{"formula": "tetragonal Nb2RuB2", "sg": "P4/mnc", "case": "N interstitial (N_{i})", "xc": "revTPSS", "binding energy (BE) of one additional N atom [eV]": 0.31, "partial atomic volume of a single added N atom [Å3]": 6.0, "net spin moment change of the simulation cell after inserting one nitrogen atom [μ_B]": 0.00}